First-principles data

formula; space group; system; theory; remark; result
Pb3SnMgTe5; R3m; -3% uniaxial strain along [11-20], other dimensions held; DFT (PBEsol); doubtful: the gap is so narrow that the bands may be inverted; hole eff. mass (directional harmonic avg.) 0.102 m0
InGaAl3P5; Imm2; -; DFT (PBEsol); -; "hole eff. mass (directional harmonic avg.) 0.290 m0; Voigt–Reuss–Hill shear modulus 43.38 GPa; Young's modulus E in the Hill approximation 110.7 GPa; ν (Hill average) 0.276; Vickers hardness (empirical model) 6.551 GPa"